Calculated properties

Rh4AgIn5 (P3m1) / Meep, on r²SCAN / image contrast of the mask's dense lines 95.4 % / mask-induced best-focus difference between two pitches 7.2 nm
V2Ni (Fmmm) / r²SCAN / volume-normalised absorption cross-section of a small spherical particle in water over 400–700 nm 11 μm²/μm³ / volume-normalised absorption cross-section of a small spherical particle in water over 700–1350 nm 3.3 μm²/μm³
YMnCrO5 (P21/c) / r²SCAN+U / net magnetization 0.75 μB/atom
carborundum, Co hopping between interstitial positions, 3C, +1 charge state, unpaired electrons: 2 / RPA+ on HSE06's orbitals (remark: this method missed its lab check) / migration energy E_m for 3D transport 2.27 eV
LiMg4Pd4GeSb3 (R3m) / r²SCAN+rVV10, from the Fermi surface / mean plasma frequency 4.84 eV
cubic strontium difluoride (Fm-3m), structure from r2SCAN relaxation / LAK / computed lowest direct bandgap 7.41 eV
ZnHfO3 (R-3c) / HSE / atomic volume 11.7 Å3/atom
Mo2CuC (P63/mmc), fixed Nb2CuC cell / MS-B86bl / computed bandgap 0.00 eV
TaVNbRu (P4mm) / HSE / formation enthalpy -0.32 eV per atom
Zn2Sn2As3N (C2) / r²SCAN / ratio of bulk to shear moduli (K/G) 1.90 / longitudinal sound velocity 4.70 km/s / shear-wave speed c_s 2.61 km/s / v_m 2.91 km/s / Θ_D 311 K / κ_L,min 0.71 W/mK
MgNbOsAl (F-43m) / vdW-DF / electron effective mass m* 0.31 mₑ
Eu(SO4)Cl (P21/c) / r²SCAN / average net Bader charge per Eu atom 2.18 e / average net Bader charge per S atom 4.13 e / average net Bader charge per Cl atom -0.64 e / average net Bader charge per O atom -1.42 e
Y2PdSn (Amm2) / r²SCAN / unscreened Drude plasma frequency ħω_p 2.86 eV / lowest principal unscreened plasma frequency 1.48 eV / lowest-energy plasmon 12.92 eV / total solar absorptance of an opaque surface 48 % / daylight transmission at 10 nm thickness 29 % / spectral width of the indefinite-permittivity range 0.15 eV
lithium strontium hexafluoroaluminate (P21/c) / r²SCAN / Al 3p orbital occupancy per atom 0.5 / Al 3p-band center vs. VBM (occupied states) -2.83 eV / F 2p orbital occupancy per atom 5.7 / F 2p-band center vs. VBM (occupied states) -1.53 eV
amorphous Hf50Y26Si24 oxide / r²SCAN+rVV10 (remark: a learned potential made the glass) / minimum thermal conductivity at 300 K (Cahill-Pohl model) 0.92 W/mK / Cahill minimum lattice thermal conductivity κ_min at high temperature 1.0 W/mK / longitudinal wave velocity 4.87 km/s / transverse elastic wave velocity 2.59 km/s
Ca4MgSe5 (R-3m), n-type conduction / r²SCAN+SOC / S (900 K, doping 1e+18 cm⁻³) -639 μV K⁻¹ / S (900 K, doping 1e+19 cm⁻³) -441 μV K⁻¹ / S (900 K, doping 1e+20 cm⁻³) -246 μV K⁻¹ / S (900 K, doping 1e+21 cm⁻³) -80 μV K⁻¹
MgHfNiIr (F-43m) / r²SCAN / reflectance trough wavelength 540 nm / reflectivity at the dip wavelength 34 %
MgNbTeO6 (P-31c) / r²SCAN / magnitude of the O quadrupole coupling constant 5.65 MHz / highest-frequency O NQR line 1.64 MHz
Mg2Ni3Ga(0001) slab (R-3m), top layer half a layer of Ga, then Mg / r²SCAN / displacement of surface gallium atoms away from the middle of the slab -0.05 angstrom
Mg2PtIn8 (P4/mmm) / r²SCAN / Pt 5d orbital occupancy per atom 9.0 / E_F-referenced center of mass of the occupied Pt 5d partial DOS -3.69 eV / In 5s orbital occupancy per atom 1.2 / E_F-referenced center of mass of the occupied In 5s partial DOS -5.28 eV / In 5p orbital occupancy per atom 2.1 / E_F-referenced center of mass of the occupied In 5p partial DOS -3.58 eV
RbCuFeTe2 (I-4m2) / r²SCAN (remark: not the ground state; doubtful: the run may have ended in a false, metastable or unconverged electronic or spin state) / atomic volume 27.7 Å3/atom
Ti3Nb3Ga2 (R32) / GGA-PBEsol / shear modulus of elasticity 53 GPa / modulus of elasticity 142 GPa
LaH2I (P-3m1), sheared by +5.4% between the [11-20] and [0001] axes / HSE06+D3 / average nearest-neighbor distance ⟨d_NN⟩ 2.591 angstrom / minimum first-shell coordination distance d_min of La 2.367 angstrom / maximum first-shell La–neighbour separation r_max 2.566 angstrom
CaGa(001) slab (Cmcm), top layer CaGa, then CaGa / r²SCAN / E_vac − E_F 3.39 eV
CrTiO3(OH) (Pmc21) / r²SCAN+U / H 1s orbital occupancy per atom 0.3 / H 1s-band center vs. VBM (occupied states) -7.54 eV
C15H10F5NO (Cc) / r²SCAN+rVV10 / formation energy relative to the convex hull 331 meV/atom / cohesive energy per atom 5.12 eV per atom / mass density 1.64 g/cm3
La4PtSn3 (Pmm2) / r²SCAN / C44 18.5 GPa / C55 17.6 GPa / C66 50.8 GPa
VCoGe2 (P4/nmm) / LDA / DOS within ~0.4 eV of E_F 0.881 states/eV per atom
Nb3Mo2 (I4/mmm) / r²SCAN / B_0 213 GPa
BiSbS3 (Pnma) / r²SCAN+rVV10 / net magnetization 0.00 μB/atom
La2Ru2Al3 (C2/m) / r²SCAN / avg. Bader vol. (La) 23.2 Å3 / avg. Bader vol. (Ru) 30.3 Å3 / avg. Bader vol. (Al) 12.8 Å3
(NH4)2Zn(H2P2O7)2·2H2O (P-1) / r²SCAN+rVV10 / C45 1.6 GPa / C46 3.7 GPa / C56 2.7 GPa